Computed values

With r²SCAN, we obtain for As4BaPdTi2 (space group Pbcm, No. 57) a net magnetic moment of 0.00 μB per formula unit. With r2SCAN+rVV10, we obtain for AuCsHg2Si2Te6 (space group P-1, No. 2) a net magnetic moment of 0.00 μB per formula unit. With r²SCAN, we obtain for Fe6LaPt2Sb24Tl (space group R-3, No. 148) a net magnetic moment of 0.00 μB per formula unit. Calculations on barium diiodide (space group Fm-3m, No. 225) with r²SCAN yield a net magnetic moment of 0.00 μB per formula unit.